{"formula": "Ni4V2Ge5", "sg": "Ibam", "case": "+2% uniaxial strain along [100]", "xc": "r2SCAN", "longest Ge bond length in the first coordination shell [Å]": 2.646, "average lateral strain [%]": -0.569}
{"formula": "SnGe₅", "sg": "Imm2, #44", "case": "+1.5% (010) biaxial strain", "xc": "r2SCAN", "longest Ge bond length in the first coordination shell [Å]": 2.659, "(010) out-of-plane strain [%]": -0.607}